Calculated properties

Within r2SCAN, YCoNiP₂ (I4̄m2) is found to have a modulus of rigidity of 99.1 GPa, a modulus of elasticity of 244 GPa, a transverse contraction ratio of 0.23, a calculated density of 6.43 g/cc, a bulk modulus of elasticity of 152 GPa and a universal anisotropy factor A_U of 0.29.